First-principles data

At the r2SCAN with the gap of HSE06, with independent particles level, ordered MgSe$_{0.2}$S$_{0.8}$ [I4/mmm] shows a highest principal refractive index n$_{max}$ (532 nm) of 2.36.